Computed values

compound; symmetry; method; result
Fe2GeO4; I41/a; r²SCAN+U; hole mass (along c) 36 m_e
TaTl₂Cl₆; C2/m; r²SCAN+rVV10; "hole mass (along a) 5.2 m_e; hole mass (along b) 5.8 m_e; hole mass (normal to the ab plane) 26 m_e"
Sr₂FeP₃O₁₂; C2/c; r²SCAN+U; "hole mass (at 5° from c) 3.0 m_e; hole mass (along b) 11 m_e; hole mass (at 5° from the normal to the bc plane) 12 m_e"
Zn₂PbRb₂Se₄; C2/m; r²SCAN+rVV10; "hole mass (along b) 0.50 m_e; hole mass (at 6° from c) 1.0 m_e; hole mass (at 6° from the normal to the bc plane) 8.5 m_e"
C7H5Cl2N3; P-1; r²SCAN+rVV10; "hole mass (at 11° from a) 2.0 m_e; hole mass (at 22° from b) 6.5 m_e; hole mass (at 20° from [111]) 23 m_e"
C20H26N4NiO8; P-1; r²SCAN+rVV10; "hole mass (at 4° from a) 2.6 m_e; hole mass (at 4° from the normal to the ac plane) 15 m_e"
LaMoO4; Cmcm; r²SCAN+U; "hole mass (along a) 1.7 m_e; hole mass (along c) 4.2 m_e; hole mass (along b) 13 m_e"
BiNdO₄; P2/c; DFT-r2SCAN; "hole mass (at 19° from [10−1]) 1.9 m_e; hole mass (at 22° from [101]) 4.8 m_e; hole mass (along b) 9.7 m_e"
Nd3NiGaSe7; P63; DFT-r2SCAN; "hole mass (in the ab plane) 2.8 m_e; hole mass (along c) 3.9 m_e"
Ni₃OF₅; P2₁; r²SCAN+U; "hole mass (along a) 1.2 m_e; hole mass (along b) 2.3 m_e"
HoLa₂K₃Te₆; C2/m; r²SCAN+rVV10; "hole mass (along a) 0.52 m_e; hole mass (along b) 0.52 m_e; hole mass (normal to the ab plane) 2.4 m_e"
MnLiNaO₃; C2/m; r²SCAN+U; "hole mass (along b) 2.9 m_e; hole mass (along a) 3.1 m_e; hole mass (normal to the ab plane) 39 m_e"